HSE06 gives ordered BeSnAs$_{0.5}$P$_{1.5}$ [C2] (anion: P) an energy change on hydrolysis to give PH$_3$ of -2.16 eV per H₂O.